First-principles data

Q: What does r2SCAN+rVV10 give for KSbS2 (space group C2/c)?
A: The unit-cell volume is 458.2 Å³ and the number of formula units Z is 4.

Q: What does PET-OMAD-S (machine-learned potential) give for Sc3Y4BN8 (space group P3m1)?
A: The volume of the unit cell (16 atoms) is 239.7 Å³.

Q: What does LDA give for Nb2RuMo (space group Pmmm, orthorhombic)?
A: The conventional cell volume (4 atoms) is 61.79 Å³.

Q: What does r2SCAN give for Hf2ON2 (space group Iba2, orthorhombic)?
A: The cell volume (Z = 16) is 1016 Å³.

Q: What does r2SCAN give for TiZr2NbN4 (space group P-6m2)?
A: The unit cell volume is 88.33 Å³, the number of atoms in the cell is 8 and the volume per atom is 11.04 Å³.

Q: What does r2SCAN+U give for MnSiO3 (space group C2221, orthorhombic)?
A: The conventional cell volume is 278.4 Å³ and the number of atoms in the cell is 20.

Task: estimate the PBEsol result for β-Mg2P2O7 (space group C2/m, monoclinic).
Answer: unit cell volume 234.9 Å³ and number of atoms in the cell 22

Task: estimate the r2SCAN result for In3S2 (space group C2/m, monoclinic).
Answer: unit-cell volume 570.8 Å³, number of atoms in the cell 20 and volume per atom 28.54 Å³

Task: estimate the Hartree-Fock result for NaLiMgZrSe4 (space group P2/m, monoclinic).
Answer: unit cell volume (Z = 1) 188.8 Å³ and volume per atom 23.60 Å³

Q: What does PET-OMat (a learned potential that was trained on PBE), at its own relaxed structure and not DFT's give for alpha-KHF2 (space group I4/mcm, tetragonal)?
A: The conventional cell volume is 227.5 Å³ and the number of atoms in the cell is 16.

Q: What does PBEsol give for Mg8S3Se4Te (space group P4/mmm, tetragonal)?
A: The unit-cell volume is 319.1 Å³, the number of atoms in the cell is 16 and the volume per atom is 19.94 Å³.

Q: What does PBEsol give for Re5Ni (space group P4/mmm)?
A: The cell volume V is 83.48 Å³, the number of formula units Z is 1 and the volume per atom is 13.91 Å³.